r2SCAN meta-GGA gives γ-Be2(BO3)F a density of 2.24 g/cc, an energy relative to competing phases of -54 meV atom⁻¹ and a cohesive energy per atom of 6.32 eV per atom. r²SCAN with spin–orbit coupling gives holes in AuNb(PO4)2 (C2/m) (remark: The undoped crystal's own electrons and holes change the coefficient by 10 μV/K or more up to 10¹⁹ per cm³ at 900 K, and the second set's often at heavier doping and lower temperature too. Those values hang on the gap, and on giving electrons and holes the same relaxation time. r2SCAN usually makes a gap too narrow. HSE06 gives these bands a gap of 2.25 eV; The holes are so heavy that they may hop rather than move in bands, which the calculation assumes) a S (300 K, doping 1e+18 cm⁻³) of 752 μV/K, a S (300 K, doping 1e+19 cm⁻³) of 554 μV/K, a S (300 K, doping 1e+20 cm⁻³) of 356 μV/K and a S (300 K, doping 1e+21 cm⁻³) of 156 μV/K. HSE06 hybrid DFT predicts that Al5Sb4As (R-3m) has an average volume per atom of 22.1 Å^3/atom. r²SCAN with spin–orbit coupling predicts that holes in YScO3 (Pnma) has a S (900 K, doping 1e+18 cm⁻³) of 785 μV/K, a S (900 K, doping 1e+19 cm⁻³) of 587 μV/K, a S (900 K, doping 1e+20 cm⁻³) of 390 μV/K and a S (900 K, doping 1e+21 cm⁻³) of 208 μV/K. DFT (PBEsol) predicts that CsCuF3 (P4/mbm) has an average DOS within approximately ±0.4 eV of the Fermi level of 0.226 states/eV per atom, a spin polarization ratio near the Fermi energy of 5.17 % and a maximum atom-resolved spin moment of 0.143 Bohr magnetons. r²SCAN+rVV10 gives an YRh2 (111)/TcP3 (100) stack (remark: this method failed a lab check: work of separation) a work of separation of 3.14 J m⁻². r²SCAN with HSE06 band edges gives a missing S atom in CdBeS2 (Pna21) (4a site at (0.11, 0.15, 0.59)) (remark: further charges may be stable) an emission bandwidth at 300 K for electron capture by a center of charge +2 of 0.59 eV. r²SCAN+U predicts that K2PuI4Cl2 (C2/m) has an I quadrupolar coupling constant CQ (absolute value) of 276 MHz, a highest I NQR frequency of 78.8 MHz, a principal EFG component Vzz at the Cl site of 3.86 ×10²¹ V/m², a ηQ(Cl) of 0.09, a Cl quadrupolar coupling constant CQ (absolute value) of 7.62 MHz and a highest Cl NQR frequency of 3.82 MHz. r²SCAN+U+rVV10 gives Cs2MnAuCl6 (I4/mmm) an E_form of -1.57 eV per atom. HSE06 hybrid DFT gives NaMg2AlSeS3 (Cm) ((010) plane strained biaxially by +1%) a computed band gap Eg of 4.06 eV. r2SCAN meta-GGA predicts that V2MoO8 (C2/m) has a Bader volume averaged over V sites of 6.5 Å3, a Bader volume averaged over Mo sites of 8.4 Å3 and a Bader volume averaged over O sites of 14.0 Å3. r2SCAN meta-GGA predicts that La2MnSb4 (P-4m2) has a max. atomic moment of 4.11 Bohr magnetons, a saturation magnetization of 0.26 T, an abs(P(EF)) of 37 % and an energy by which FM order is favored over the best competing order of 5 meV per magnetic atom.